DFT results

## RbWN2F (P4/mmm, No. 123)
optB86b-vdW results
unit cell volume: 68.77 Å³
number of atoms in the cell: 5

## Cu2MgTiO4 (C2/m)
hybrid DFT (HSE06) results
unit cell volume: 182.2 Å³
number of formula units Z: 2
volume per atom: 11.39 Å³

## FePtPd2 (P3m1)
EAM (force field) results
unit cell volume (4 atoms): 55.18 Å³

## Ir-Sn-Pb compound Ir2SnPb3 (Pn-3m, No. 224)
DFT (PBEsol) results
unit cell volume: 279.3 Å³
number of formula units Z: 2

## Zn2SnGeN4 (Pmn21, No. 31)
PET-MAD-S 1.6 (machine-learned potential) results
unit cell volume: 197.4 Å³
number of formula units Z: 2

## Hf(SO4)(SeO3) (Pmn21, No. 31)
DFT (r2SCAN) results
unit cell volume: 307.6 Å³
number of atoms in the cell: 20
volume per atom: 15.38 Å³

## Sb2Sc2Se3Te3 (R3m)
r2SCAN+D3(BJ) results
unit cell volume (hexagonal axes): 835.6 Å³
number of formula units Z: 3
volume per atom: 27.85 Å³

## BaSrAg2Te2F2 (P4mm, No. 99)
DFT (PBEsol) results
unit cell volume: 182.7 Å³
number of formula units Z: 1